DFT results

| Formula | Space group | Method | Remark | Enthalpy of formation [eV atom⁻¹] |
|---|---|---|---|---|
| trigonal BaAl2Sn2O8 | P-3, trigonal | DFT (PBEsol) | - | -2.3 |
| BaLa2Ni | R3m | r2SCAN meta-GGA | - | -0.1 |
| Co2In3 | P-3m1 | r2SCAN meta-GGA | - | 0.1 |
| orthorhombic Sr2VN3 | Cmcm, orthorhombic | r2SCAN meta-GGA | - | -1.3 |
| orthorhombic GaHfHO3 | Pbca, orthorhombic | r2SCAN meta-GGA | - | -2.4 |
| orthorhombic Tl2CdGeO4 | Pmn21, orthorhombic | r2SCAN+rVV10 | - | -1.3 |
| monoclinic IrHgSe4 | P2/m, monoclinic | RPA@r2SCAN | doubtful: it includes the strain energy of another functional's geometry | -0.2 |
| tetragonal Hf8V | I4/mmm, tetragonal | DFT (PBEsol) | - | 0.2 |
| cubic Co2HfGa | Fm-3m, cubic | r2SCAN meta-GGA | - | -0.5 |
| rhombohedral Hg3Al2Se6 | R3, rhombohedral | r2SCAN+rVV10 | - | -0.6 |
| orthorhombic Sr4Ga3Ge | Pmm2, orthorhombic | r2SCAN meta-GGA | - | -0.6 |
| monoclinic Ti2CoGe2 | C2/m, monoclinic | r2SCAN meta-GGA | - | -0.5 |
| hexagonal CaScPd2As2 | P63/mmc, hexagonal | r2SCAN meta-GGA | - | -1.1 |
| tetragonal Cs4Li3MgSbTe3 | P4/nmm, tetragonal | HSE06+D3 | - | -1.1 |
| SrCa5O6 | C2/m | r2SCAN meta-GGA | - | -3.2 |
| Ga2AlV3O12 | P-1 | r2SCAN meta-GGA | - | -2.5 |